* AsCl$_{12}$Cs$_4$In (P4/mmm): r2SCAN+rVV10 shifted to the HSE06 gap static refractive index n(0) 1.84, electronic dielectric constant 3.38, refractive index at 589 nm 2.00, long-wavelength refractive-index anisotropy 0.021, Δn(589 nm) 0.341, threshold energy for direct absorption of 1 per micrometer 1.84 eV
* CrSbO4 (I41md): r2SCAN+U shifted to the HSE06 gap static refractive index n(0) 2.05, electronic dielectric constant 4.22, refractive index at 589 nm 2.10, long-wavelength refractive-index anisotropy 0.136, Δn(589 nm) 0.144, V-number 31
* Na$_2$O$_4$SrZn$_2$ (C2/m): r2SCAN shifted to the HSE06 gap static refractive index n(0) 1.77, electronic dielectric constant 3.15, refractive index at 589 nm 1.82, long-wavelength refractive-index anisotropy 0.125, Δn(589 nm) 0.133, V-number 22
* BaEu6H2Si3B6O26 (P6mm): r2SCAN shifted to the HSE06 gap static refractive index n(0) 1.82, electronic dielectric constant 3.31, refractive index at 589 nm 1.87, long-wavelength refractive-index anisotropy 0.081, Δn(589 nm) 0.116, V-number 16
* GePdS (Pca2$_1$): r2SCAN shifted to the HSE06 gap static refractive index n(0) 4.55, electronic dielectric constant 20.7, refractive index at 589 nm 4.90, long-wavelength refractive-index anisotropy 0.194, Δn(589 nm) 0.774, threshold energy for direct absorption of 1 per micrometer 0.92 eV
* CaEu4F10 (Immm): r2SCAN shifted to the HSE06 gap static refractive index n(0) 1.61, electronic dielectric constant 2.61, refractive index at 589 nm 1.66, long-wavelength refractive-index anisotropy 0.007, Δn(589 nm) 0.010, threshold energy for direct absorption of 1 per micrometer 3.44 eV
* Tl3Er3PaS8 (R-3m): r2SCAN+rVV10 shifted to the HSE06 gap static refractive index n(0) 2.38, electronic dielectric constant 5.68, refractive index at 589 nm 2.56, long-wavelength refractive-index anisotropy 0.016, Δn(589 nm) 0.042, threshold energy for direct absorption of 1 per micrometer 2.00 eV
* SSeZr (P6$_3$mc): r2SCAN+rVV10 shifted to the HSE06 gap static refractive index n(0) 3.02, electronic dielectric constant 9.13, refractive index at 589 nm 4.11, long-wavelength refractive-index anisotropy 0.554, Δn(589 nm) 1.526, threshold energy for direct absorption of 1 per micrometer 2.02 eV
* Cs$_2$F$_6$GdRb (P2$_1$/c): r2SCAN shifted to the HSE06 gap static refractive index n(0) 1.46, electronic dielectric constant 2.14, refractive index at 589 nm 1.47, long-wavelength refractive-index anisotropy 0.002, Δn(589 nm) 0.002, V-number 91
* Br$_5$K$_2$MgRb (Immm): r2SCAN+rVV10 shifted to the HSE06 gap static refractive index n(0) 1.67, electronic dielectric constant 2.80, refractive index at 589 nm 1.70, long-wavelength refractive-index anisotropy 0.007, Δn(589 nm) 0.007, V-number 37
* trithorium tetraphosphide (I$\bar{4}$3d): r2SCAN shifted to the HSE06 gap static refractive index n(0) 4.22, electronic dielectric constant 17.8, refractive index at 589 nm 3.92, threshold energy for direct absorption of 1 per micrometer 0.90 eV, calculated absorption edge offset above E$_g$ 0.22 eV, threshold energy for direct absorption of 10 per micrometer 1.32 eV
* Ba$_2$Ca$_3$Sb$_4$ (P2$_1$/c): r2SCAN+rVV10 shifted to the HSE06 gap static refractive index n(0) 3.31, electronic dielectric constant 11.0, refractive index at 589 nm 4.19, long-wavelength refractive-index anisotropy 0.389, Δn(589 nm) 1.094, threshold energy for direct absorption of 1 per micrometer 1.13 eV
* C13H19NO2 (Cc): r2SCAN+rVV10 shifted to the HSE06 gap static refractive index n(0) 1.69, electronic dielectric constant 2.87, refractive index at 589 nm 1.72, long-wavelength refractive-index anisotropy 0.122, Δn(589 nm) 0.139, V-number 32
* PoRb$_2$ (Fm$\bar{3}$m): r2SCAN+rVV10 shifted to the HSE06 gap static refractive index n(0) 1.96, electronic dielectric constant 3.84, refractive index at 589 nm 2.17, threshold energy for direct absorption of 1 per micrometer 2.38 eV, calculated absorption edge offset above E$_g$ 0.19 eV, threshold energy for direct absorption of 10 per micrometer 3.07 eV
* CaGeP$_2$ (C2/c): r2SCAN shifted to the HSE06 gap static refractive index n(0) 3.09, electronic dielectric constant 9.56, refractive index at 589 nm 3.72, long-wavelength refractive-index anisotropy 0.117, Δn(589 nm) 0.409, threshold energy for direct absorption of 1 per micrometer 1.87 eV
* calcium gallium sulfide (Fddd): r2SCAN shifted to the HSE06 gap static refractive index n(0) 2.27, electronic dielectric constant 5.15, refractive index at 589 nm 2.36, long-wavelength refractive-index anisotropy 0.144, Δn(589 nm) 0.165, V-number 21